[r²SCAN+rVV10 with HSE06 band edges] cubic Pt(100)/orthorhombic SrBi2Ta2O9(100) (remark: this method failed a lab check: a barrier's change between two metals on one substrate): n-type Schottky barrier = 1.55 eV, p-type Schottky barrier = 2.19 eV [observed: Pt on SrBi2Ta2O9: Schottky barrier for electrons = 0.9 eV (film)]
[r²SCAN+rVV10 with HSE06 band edges] monoclinic TaAs2(10-1)/cubic YNiSb(110) (remark: this method failed a lab check: a barrier's change between two metals on one substrate): n-type Schottky barrier = 0.23 eV, p-type Schottky barrier = 0.17 eV
[r²SCAN+rVV10 with HSE06 band edges] cubic HoRh(100)/rhombohedral GeTe(11-20) (remark: this method failed a lab check: a barrier's change between two metals on one substrate; 4f levels left out): n-type Schottky barrier = 0.472 eV
[r²SCAN with HSE06 band edges] BeCu on α-Ga2O3(0001) (remark: this method failed its lab check): n-type Schottky barrier = -0.08 eV, p-type Schottky barrier = 4.71 eV